## monoclinic Tl₇ReP₈O₁₆F₁₆ (space group C2/m, no. 12)
r²SCAN+rVV10 results
remark: the magnetic order is undecided
max. atomic moment: 4.24 μ_B
saturation magnetic polarisation Js: 0.09 T
energy gain of the FM state over the most stable alternative spin configuration: 0.0 meV per magnetic atom

## monoclinic BaMo₂O₂(P₂O₇)₂ (space group P2₁/c, no. 14)
r²SCAN+U results
remark: the magnetic order is undecided
max. atomic moment: 0.43 μ_B
saturation magnetic polarisation Js: 0.00 T
energy gain of the FM state over the most stable alternative spin configuration: -1 meV per magnetic atom

## trigonal TiVS₂ (space group P3̄m1, no. 164)
r2SCAN results
max. atomic moment: 2.14 μ_B
saturation magnetic polarisation Js: 0.00 T
spin polarization ratio at the Fermi energy (absolute value): 0.00 %
energy gain of the FM state over the most stable alternative spin configuration: -131 meV per magnetic atom

## tetragonal FeNi₂Cu (space group P4/mmm, no. 123)
r2SCAN results
max. atomic moment: 3.19 μ_B
saturation magnetic polarisation Js: 1.19 T
spin polarization ratio at the Fermi energy (absolute value): 54 %
energy gain of the FM state over the most stable alternative spin configuration: 44 meV per magnetic atom

## HfMnFe2Co4 (space group P4/mmm)
r2SCAN results
max. atomic moment: 3.49 μ_B
saturation magnetic polarisation Js: 1.73 T
spin polarization ratio at the Fermi energy (absolute value): 67 %
energy gain of the FM state over the most stable alternative spin configuration: 100 meV per magnetic atom

## orthorhombic FeCuGe (space group Pbcm, no. 57)
r2SCAN results
max. atomic moment: 2.75 μ_B
saturation magnetic polarisation Js: 0.00 T
spin polarization ratio at the Fermi energy (absolute value): 0.00 %
energy gain of the FM state over the most stable alternative spin configuration: -67 meV per magnetic atom

## VO (space group Pmmn)
HSEsol results
max. atomic moment: 2.09 μ_B
saturation magnetic polarisation Js: 0.00 T
energy gain of the FM state over the most stable alternative spin configuration: -420 meV per magnetic atom

## YCoNi (space group Imma)
r2SCAN results
max. atomic moment: 1.56 μ_B
saturation magnetic polarisation Js: 0.00 T
spin polarization ratio at the Fermi energy (absolute value): 0.00 %
energy gain of the FM state over the most stable alternative spin configuration: -13 meV per magnetic atom

## cubic EuF₂
r2SCAN results
remark: the magnetic order is undecided
max. atomic moment: 6.78 μ_B
saturation magnetic polarisation Js: 1.67 T
energy gain of the FM state over the most stable alternative spin configuration: 1 meV per magnetic atom

## Cu2FeSc4AlO10 (space group P-6m2)
r²SCAN+U results
max. atomic moment: 3.77 μ_B
saturation magnetic polarisation Js: 0.00 T
energy gain of the FM state over the most stable alternative spin configuration: -252 meV per magnetic atom

## orthorhombic FeTh₂N₃ (space group Immm, no. 71)
r2SCAN results
max. atomic moment: 2.47 μ_B
saturation magnetic polarisation Js: 0.00 T
spin polarization ratio at the Fermi energy (absolute value): 0.00 %
energy gain of the FM state over the most stable alternative spin configuration: -68 meV per magnetic atom

## cubic U₄Ru₇Ge₆ (space group Im3̄m, no. 229)
r2SCAN results
max. atomic moment: 1.87 μ_B
saturation magnetic polarisation Js: 0.27 T
spin polarization ratio at the Fermi energy (absolute value): 60 %
energy gain of the FM state over the most stable alternative spin configuration: 25 meV per magnetic atom

## orthorhombic SrVS₃ (space group Cmc2₁, no. 36)
r2SCAN results
remark: the magnetic order is undecided
max. atomic moment: 0.91 μ_B
saturation magnetic polarisation Js: 0.10 T
energy gain of the FM state over the most stable alternative spin configuration: 0.0 meV per magnetic atom

## cubic HfFeCo₄ (space group F4̄3m, no. 216)
r2SCAN results
max. atomic moment: 3.12 μ_B
saturation magnetic polarisation Js: 1.35 T
spin polarization ratio at the Fermi energy (absolute value): 30 %
energy gain of the FM state over the most stable alternative spin configuration: 97 meV per magnetic atom

## hexagonal Ba₂FeCrO₅ (space group P6̄m2, no. 187)
r²SCAN+U results
max. atomic moment: 3.61 μ_B
saturation magnetic polarisation Js: 0.00 T
energy gain of the FM state over the most stable alternative spin configuration: -145 meV per magnetic atom

## Fe3Ir8 (space group C2/m)
r²SCAN+rVV10 results
max. atomic moment: 3.14 μ_B
saturation magnetic polarisation Js: 0.25 T
spin polarization ratio at the Fermi energy (absolute value): 10 %
energy gain of the FM state over the most stable alternative spin configuration: -34 meV per magnetic atom

## cubic Ir₂HfGa (space group Fm3̄m, no. 225)
PBEsol results
remark: the magnetic order is undecided
max. atomic moment: 0.13 μ_B
saturation magnetic polarisation Js: 0.05 T
spin polarization ratio at the Fermi energy (absolute value): 3 %
energy gain of the FM state over the most stable alternative spin configuration: 1 meV per magnetic atom

## trigonal Mn₂Sc₃In₂Ti₄N₈ (space group P3̄m1, no. 164)
r2SCAN results
max. atomic moment: 3.42 μ_B
saturation magnetic polarisation Js: 0.00 T
spin polarization ratio at the Fermi energy (absolute value): 0.00 %
energy gain of the FM state over the most stable alternative spin configuration: -31 meV per magnetic atom

## CaMn2As2 (space group P-3m1)
r2SCAN results
max. atomic moment: 4.05 μ_B
saturation magnetic polarisation Js: 0.00 T
energy gain of the FM state over the most stable alternative spin configuration: -329 meV per magnetic atom

## hexagonal Sr₃CrSe₅ (space group P6₃/mcm, no. 193)
r2SCAN results
max. atomic moment: 2.88 μ_B
saturation magnetic polarisation Js: 0.00 T
spin polarization ratio at the Fermi energy (absolute value): 0.00 %
energy gain of the FM state over the most stable alternative spin configuration: -21 meV per magnetic atom

## MgFeSn2O6 (space group P1)
r²SCAN+U results
max. atomic moment: 3.42 μ_B
saturation magnetic polarisation Js: 0.00 T
energy gain of the FM state over the most stable alternative spin configuration: -1 meV per magnetic atom

## Cd2Zn5Fe2S10 (space group P21)
r²SCAN+rVV10 results
max. atomic moment: 3.42 μ_B
saturation magnetic polarisation Js: 0.00 T
energy gain of the FM state over the most stable alternative spin configuration: -463 meV per magnetic atom

## orthorhombic SrFe₂O₅ (space group Pmc2₁, no. 26)
r²SCAN+U results
max. atomic moment: 3.37 μ_B
energy gain of the FM state over the most stable alternative spin configuration: -16 meV per magnetic atom

## MnPt3O8 (space group Pmc21)
HSE06 results
remark: the magnetic order is undecided
max. atomic moment: 2.64 μ_B
saturation magnetic polarisation Js: 0.00 T
energy gain of the FM state over the most stable alternative spin configuration: -1 meV per magnetic atom

## hexagonal TiNb₄Se₈ (space group P6₃/mmc, no. 194)
r²SCAN+rVV10 results
max. atomic moment: 0.60 μ_B
saturation magnetic polarisation Js: 0.01 T
spin polarization ratio at the Fermi energy (absolute value): 44 %
energy gain of the FM state over the most stable alternative spin configuration: 26 meV per magnetic atom

## Cs2VF6 (space group Cmcm)
r²SCAN+U results
remark: the magnetic order is undecided
max. atomic moment: 0.76 μ_B
saturation magnetic polarisation Js: 0.07 T
energy gain of the FM state over the most stable alternative spin configuration: 0.0 meV per magnetic atom

## tetragonal K₂Nd₂OTe₂ (space group I4/mmm, no. 139)
r2SCAN results
remark: 4f moments left out; the magnetic order is undecided
max. atomic moment: 0.07 μ_B
saturation magnetic polarisation Js: 0.03 T
spin polarization ratio at the Fermi energy (absolute value): 10 %

## cubic FeScTe (space group F4̄3m, no. 216)
r2SCAN results
max. atomic moment: 1.71 μ_B
saturation magnetic polarisation Js: 0.20 T
spin polarization ratio at the Fermi energy (absolute value): 100 %
energy gain of the FM state over the most stable alternative spin configuration: 16 meV per magnetic atom

## trigonal Co₂Ga₃ (space group P3̄m1, no. 164)
r2SCAN results
remark: the magnetic order is undecided
max. atomic moment: 0.71 μ_B
saturation magnetic polarisation Js: 0.23 T
spin polarization ratio at the Fermi energy (absolute value): 43 %
energy gain of the FM state over the most stable alternative spin configuration: 1 meV per magnetic atom

## tetragonal La₂MnGa₁₀ (space group I4/mmm, no. 139)
r2SCAN results
remark: the magnetic order is undecided
max. atomic moment: 3.09 μ_B
saturation magnetic polarisation Js: 0.13 T
spin polarization ratio at the Fermi energy (absolute value): 36 %
energy gain of the FM state over the most stable alternative spin configuration: 3.9 meV per magnetic atom

## hexagonal TiMn₂GaC₂ (space group P6₃/mmc, no. 194)
PBEsol results
max. atomic moment: 1.54 μ_B
saturation magnetic polarisation Js: 0.00 T
spin polarization ratio at the Fermi energy (absolute value): 0.00 %
energy gain of the FM state over the most stable alternative spin configuration: -4 meV per magnetic atom

## Ba7PbMn6O20 (space group Cm)
r2SCAN results
max. atomic moment: 2.42 μ_B
saturation magnetic polarisation Js: 0.00 T
energy gain of the FM state over the most stable alternative spin configuration: -31 meV per magnetic atom